trigonal K<sub>3</sub>O<sub>8</sub>P<sub>2</sub>Y (P-3m1) by r²SCAN → average Bader volume per K atom 19.2 Å3, average Bader volume per Y atom 12.2 Å3, average Bader volume per P atom 2.8 Å3, average Bader volume per O atom 16.8 Å3
Mg3Zn2SeTe4 (R3m) by r²SCAN → lowest optical phonon frequency at Γ (imaginary shown as negative) 26.46 1/cm
ScRhPtGa (I-4m2) by r²SCAN → single-crystal elastic constant C11 242 GPa, single-crystal elastic constant C12 159 GPa, single-crystal elastic constant C13 136 GPa, single-crystal elastic constant C33 252 GPa, single-crystal elastic constant C44 83.3 GPa, single-crystal elastic constant C66 127 GPa
Sr2NiGa2 (C2/m) by r²SCAN → heat of formation -0.37 eV/atom